First-principles data

| Compound | Symmetry | System | Method | Percentage ratio of third-order to harmonic forces under classical thermal sampling | Four-phonon percentage of the total scattering rate of heat-carrying phonons | Tunnelling contribution as a percentage of thermal conductivity |
|---|---|---|---|---|---|---|
| orthorhombic Ba4 Fe1 O10 Ti2 | Cmce, no. 64 | at T = 600 K | r2SCAN+U | 21 | 19 | 48 |
| tetragonal Al1 Ga1 P2 | I-42d, no. 122 | at T = 300 K | DFT-r2SCAN | 15 | 6 | 0.00 |
| hexagonal Mo1 S1 Se3 W1 | P-6m2, no. 187 | at T = 300 K | r2SCAN+rVV10 | 12 | 2 | 0.00 |
| tetragonal Hf2 Pd4 Sb4 Zr1 | I-42m, no. 121 | at T = 600 K | DFT-r2SCAN | 22 | 6 | 4 |